Computed values

La₂Ir₃PtSb₄ in P4̄m2 | r2SCAN | energy above hull: 42 meV/atom | cohesive energy: 5.32 eV/atom | states at Fermi level: 0.58 per eV per atom | unenhanced Sommerfeld coefficient: 13.7 mJ/(mol K²) | density: 11.5 g/cm³ | formation energy with spin-orbit coupling: -0.789 eV/atom
Cr₂RhPt₉ in P4/mmm | r2SCAN | energy above hull: 6 meV/atom | cohesive energy: 5.53 eV/atom | states at Fermi level: 1.28 per eV per atom | unenhanced Sommerfeld coefficient: 36.1 mJ/(mol K²) | density: 18.25 g/cm³ | formation energy with spin-orbit coupling: -0.221 eV/atom